Calculated properties

PBEsol+DMFT run on Co5Ir (P-62m, No. 189), (10-10) facet, 7.5 Å thin film finished: Sommerfeld constant = 100.26 mJ/(mol K²)
PBEsol+DMFT run on NbTa2C3 (P-3m1, No. 164), (10-10) facet, 5.4 Å thin film finished: Sommerfeld constant = 7.302 mJ/(mol K²)
PBEsol+DMFT run on AlTi3N2 MAX phase finished: Sommerfeld constant = 10.392 mJ/(mol K²)
PBEsol+DMFT run on NiTaSi (R-3m, No. 166), (10-11) facet, 6.6 Å thin film finished: Sommerfeld constant = 9.930 mJ/(mol K²)
PBEsol+DMFT run on Pd2PtLi (Cmmm, No. 65) finished: Sommerfeld constant = 7.212 mJ/(mol K²)
PBEsol+DMFT run on Ni5GaP (P4/mmm), +1% biaxial strain in the (100) plane finished: Sommerfeld constant = 3.444 mJ/(mol K²)
PBEsol+DMFT run on TiFe2Cd (P4/mmm) finished: Sommerfeld constant = 62.16 mJ/(mol K²)
PBEsol+DMFT run on MoCrAs4 (Cm) finished: Sommerfeld constant = 9.258 mJ/(mol K²)